Meep, on r²SCAN+rVV10 gives Ta5Se8 (C2/m) a dense-line contrast of the mask of 97.2 % and a reticle-induced offset in best focus between two pitches of 5.6 nm.
Meep, on r²SCAN predicts that Ir4ThBaGe4 (#123) has a dense-line contrast of the mask of 96.9 % and a reticle-induced offset in best focus between two pitches of 5.6 nm.